Calculated properties

Hf3N4 (C2/m), substitutional Ta impurity at the Hf site (Ta_Hf), site 4i at 0.23 0 0.73
functional: r2SCAN with HSE06 band edges
remark: further charges may be stable
Ec − ε(0/+): 0.00 eV

Ba2GeO4 (P2_1/c), Ba vacancy (V_Ba), site 4e at 0.32 0.66 0.58
functional: HSE06
Ec − ε(0/2+): 5.25 eV
ε(2-/0) − Ev: 1.30 eV
Ec − ε(2-/0): 4.52 eV

Sr2Bi2O7 (Imma), substitutional Cl impurity at the O site (Cl_O), site 8h at 0 0.09 0.27
functional: r2SCAN with HSE06 band edges
remark: further charges may be stable
Ec − ε(0/+): 0.01 eV

tetragonal rutile SnO2, substitutional Sb impurity at the Sn site (Sb_Sn)
functional: r2SCAN with HSE06 band edges
remark: further charges may be stable
Ec − ε(0/+): 0.02 eV
experiment: SnO2 (P42/mnm): defect level below the conduction band 35 meV, or 0.035 eV (for Sb, donor)

Mg3BN3 (P63/mmc), N on B's site
functional: r2SCAN with HSE06 band edges
Ec − ε(+/2+): 2.09 eV
ε(0/+) − Ev: 0.52 eV
Ec − ε(0/+): 2.01 eV
ε(-/0) − Ev: 2.35 eV